Simulation summary

When Be2B (Fm-3m) is measured, the formation enthalpy is -16.7 kcal/mol (298 K). According to HSEsol, antifluorite Be2B (No. 225) has a formation energy from the elements of 0.09 eV atom⁻¹.

At the rVV10 level, Ba2 Ge1 S8 Sn1 Sr2 (No. 6) (remark: doubtful: it includes the strain energy of another functional's geometry) shows a formation energy from the elements of -1.57 eV atom⁻¹.

According to DFT (r2SCAN), As1 Ca1 Pd1 (No. 62) has a formation energy from the elements of -1.05 eV atom⁻¹.

According to DFT (r2SCAN), Pd6 Sn1 Ti3 (No. 2) has a formation energy from the elements of -0.57 eV atom⁻¹.

At the DFT (LDA) level, Zr4Pd4Cu4Ga2AlIn (I-42m) (remark: doubtful: it includes the strain energy of another functional's geometry) shows a formation energy from the elements of -0.57 eV atom⁻¹.

At the DFT (r2SCAN) level, N1 Sn1 Zr2 (No. 166) shows a formation energy from the elements of -1.17 eV atom⁻¹.

According to DFT (r2SCAN), Au4 Dy1 Pd7 (No. 2) has a formation energy from the elements of -0.39 eV atom⁻¹.

At the DFT (r2SCAN) level, Bi1 Ca2 Gd1 O6 (No. 146) shows a formation energy from the elements of -2.62 eV atom⁻¹.